| compound | space group | case | theory | remark | result |
|---|---|---|---|---|---|
| alpha-quartz O2Si | - | carbon–fluorine complex (C_O–F_i) | r2SCAN meta-GGA | C_O–F_i(-3) can rearrange into a lower defect; C_O–F_i(-3) may not be converged; C_O–F_i can rearrange into a lower defect; F_i can rearrange into a lower defect | binding energy Eb (> 0 is attractive) for C_O′′ + F_i′ → (C_O-F_i)′′′ -0.88 eV |
| alpha-Al2O3 | - | chlorine–hydrogen complex (Cl_O–H_i) | r2SCAN meta-GGA | - | binding energy Eb (> 0 is attractive) for Cl_O• + H_i• → (Cl_O-H_i)•• 0.23 eV; binding energy Eb (> 0 is attractive) for Cl_O• + H_i′ → (Cl_O-H_i)× 0.85 eV |
| InGaZnO4 | P2/m | vacancy of In next to interstitial H, an ordered alloy | HSE06 hybrid DFT | v_In–H_i(+2) can rearrange into a lower defect; the host may rearrange around v_In–H_i(+2); the host may rearrange around v_In(0) | binding energy Eb (> 0 is attractive) for Vac_In× + H_i• + h⁺ → (Vac_In-H_i)•• 1.79 eV |